Ca4NiO5 (space group Pmma), transition: Néel; HSE06 fit to orders; Curie-Weiss temperature by the fit to orders in HSE06 5 K